DFT results

At the the RPA on formation and cohesion (on r²SCAN's orbitals) level, ZrMnSi [Pnma] shows a cohesive energy in the random-phase approximation of 5.01 eV atom⁻¹. At the the RPA on formation and cohesion (on r²SCAN's orbitals) level, yttrium scandium phosphide (Y<sub>3</sub>ScP<sub>4</sub>) [R3m] shows a cohesive energy in the random-phase approximation of 5.35 eV atom⁻¹ and a formation energy from exact exchange plus RPA correlation (EXX+RPA) of -1.58 eV atom⁻¹.